DFT results

Compound  Symmetry  Case  Method  Remark  Result
orthorhombic K2ReN3  Cmcm  -  r2SCAN  -  average volume per atom 20 A^3/atom
Sc2RuGeSi  C2/m  -  r2SCAN  -  spectral reflectance R(λ) at 450 nm 47 %; spectral reflectance R(λ) at 550 nm 45 %; spectral reflectance R(λ) at 633 nm 48 %; spectral reflectance R(λ) at 650 nm 48 %
monoclinic Nb2O2(Se2O5)(SeO3)2  Pc  H in an interstitial position, under the most favorable growth conditions for the defect  r2SCAN with HSE06 band edges  -  formation energy (EF = Eg/2) 0.39 eV
monoclinic NiRuSi2  P2_1  -  r2SCAN  -  spectral position of the reflectivity minimum 720 nm; minimum reflectance of the dip 42 %
orthorhombic Ti4GeN2  Cmcm  -  r2SCAN  -  computed electronic band gap 0.0 eV
tetragonal Ca5Ag4Zn  P4/mmm  -  r2SCAN  -  spectral position of the reflectivity minimum 700 nm; minimum reflectance of the dip 64 %
tetragonal CrNi12Pt3  P4/mmm  -  r2SCAN  -  average volume per atom 12 A^3/atom
monoclinic RbCrVO3F3  P2_1/m  temperature: 300  HSE06  -  Γ_4ph/Γ_total of heat-carrying modes (300 K, BTE, HSE06) 13.3 %; κ-weighted median phonon MFP (HSE06, BTE, 300 K) 1.4 nm
Zn (0001) contact to AgAlTe2 (101)  -  -  r2SCAN+rVV10 with HSE06 band edges  this method failed a lab check: a barrier's change between two metals on one substrate  n-SBH 1.12 eV; p-SBH 0.84 eV
Sr2SbTaO6  R-3  at 6 GPa  GW (G0W0@PBEsol)  -  computed electronic band gap 2.1 eV
triclinic C12H30O24Sm2  P-1  -  r2SCAN+rVV10  -  bulk/shear modulus ratio 2.36; longitudinal acoustic velocity 3.93 km/s; shear wave velocity 2.05 km/s; average acoustic velocity 2.29 km/s; ΘD 323 K; lower limit of lattice thermal conductivity 1.0 W m⁻¹ K⁻¹
orthorhombic ScNbCo2Sb2  Pmn2_1  -  r2SCAN  -  heat of formation -0.6 eV atom⁻¹